Simulation summary

| compound | symmetry | functional | mean atomic volume [Å3/atom] |
|---|---|---|---|
| Sb2SeS2 | P2_1/m | DFT (PBEsol) | 25.2 |